First-principles data

compound & symmetry & theory & total magnetization per formula unit [Bohr magnetons] \\
\hline
SrMnS$_{2}$ & Pnma, no. 62 & r2SCAN+rVV10 & 0.00 \\